- SiGe, Zn migration by the interstitial mechanism, ordered zinc-blende, charge 0: CCSD(T) embedded in RPA+ (remark: HSE06's gap at that k-point is only 0.38 eV in one structure, and the RPA is unsure at small gaps; The program warned of gap_may_close; The region's orbitals weren't clearly set apart from the rest in both structures, so the two regions may not be alike; The program warned of embedding_orbital_count_uncertain and gap_may_close) migration barrier (in all three dimensions) 0.94 eV